Computed values

| Crystal | Space group | Functional | Reflectance (450 nm) [%] | Reflectance (550 nm) [%] | Reflectance (633 nm) [%] | Reflectance (650 nm) [%] |
|---|---|---|---|---|---|---|
| Rh6ScP4 | P-6 | r²SCAN | 48 | 50 | 48 | 49 |